DFT results

crystal; symmetry; method; result
NpAs2; P4/nmm; r2SCAN; "cell volume 131.9 Å³; number of formula units Z 2"
B2 TiRu; Pm-3m; PBE; "volume of the conventional unit cell 29.40 Å³; number of atoms in the cell 2"
Mg6SO3Se2; P1; r2SCAN; "cell volume V (Z = 1) 207.6 Å³; volume per atom 17.30 Å³"
rock-salt TiN; Fm-3m; SevenNet-0 (machine-learned potential); "cell volume 76.93 Å³; number of formula units Z 4"
copper(I) selenide; Pn-3m, cubic; WC; unit-cell volume (Z = 2) 135.2 Å³
SnPt3S3Se5; Pm; r2SCAN+D3(BJ); "unit cell volume 259.9 Å³; number of atoms in the cell 12"
ordered GaP0.4As0.6; Imm2, orthorhombic; GFN1-xTB (tight binding); "unit cell volume 466.9 Å³; number of atoms in the cell 20"
Sn2GePb5; R3m, rhombohedral; PET-OMat-S (machine-learned potential); "unit cell volume (hexagonal axes) 940.0 Å³; number of atoms in the cell 24"
In3BAs4; Pm, monoclinic; PBE; "unit cell volume (Z = 1) 200.9 Å³; volume per atom 25.11 Å³"
YAc3O6; R-3; r2SCAN; "volume of the conventional unit cell (hexagonal axes) 1144 Å³; number of atoms in the cell 60"
NiCu2In; F-43m; MACE-MPA-0 (machine-learned potential); "unit cell volume 222.1 Å³; number of atoms in the cell 16"
theta-dinickel silicide; -; PBEsol; unit cell volume (Z = 2) 63.72 Å³